Within r2SCAN, MgPd [P4/mmm] is found to have a volume-normalized absorption cross section of a small nanosphere in water (400–700 nm) of 31 μm²/μm³ and a volume-normalized absorption cross section of a small nanosphere in water (700–1350 nm) of 3.1 μm²/μm³.

Within r2SCAN, Y2FeNiC [No. 123] is found to have a volume scaling exponent of the magnetic moment of 1.43 and a bulk modulus of elasticity of 102 GPa.